r2SCAN+U+rVV10 gives Rb3V2Br9 (rubidium vanadium bromide) in P63/mmc an in-plane (ab) hole effective mass of 4.1 m₀ and a m*_h,∥c of 3.1 m₀.